{"compound": "As3 Ir4 Mn1 Nd2", "space_group": "No. 115", "method": "PBEsol", "remark": "another spin order may be lower", "magnetic moment [μB per formula unit]": 8.70}
{"compound": "O5 Pb1 Sr4", "space_group": "No. 87", "method": "HSE06", "net moment per formula unit [μB]": 0.00}
{"compound": "Hf4 Os7 Si6", "space_group": "No. 229", "method": "PBE", "magnetic moment per formula unit [μB]": 0.00}
{"compound": "TiWO5", "space_group": "P21/c", "method": "r²SCAN+U", "total spin moment [μB/formula unit]": 0.00}
{"compound": "Cd1 Cu2 O4", "space_group": "No. 88", "method": "r²SCAN+U", "magnetic moment [μB/formula unit]": 0.00}
{"compound": "Ba2 K1 Pt1", "space_group": "No. 156", "method": "r²SCAN+rVV10", "magnetic moment per formula unit [μB]": 0.00}
{"compound": "Cd1 La1 Pt4", "space_group": "No. 216", "method": "r2SCAN", "magnetic moment per formula unit [μB]": 0.00}
{"compound": "Ca3 O4 V1", "space_group": "No. 221", "method": "r²SCAN+U", "total magnetic moment [μB/formula unit]": 0.00}
{"compound": "NaGeBrF2", "space_group": "P21/m", "method": "r2SCAN", "magnetic moment [μB per formula unit]": 0.00}
{"compound": "Ag1 O1", "space_group": "No. 13", "method": "r2SCAN", "net magnetic moment [μB per formula unit]": 0.00}
{"compound": "Ni2 Pt3 V4", "space_group": "No. 71", "method": "r2SCAN", "magnetic moment [μB/formula unit]": 0.00}
{"compound": "alpha-ZrNCl", "space_group": "Pmmn", "method": "r²SCAN+D4", "net magnetic moment [μB per formula unit]": 0.00}